Calculated properties

Formula	Symmetry	Theory	Cell volume V (hexagonal axes, 24 atoms) [Å³]
ruthenium thallium fluoride (RuTlF6)	R-3m	SevenNet-0 (machine-learned potential)	403.6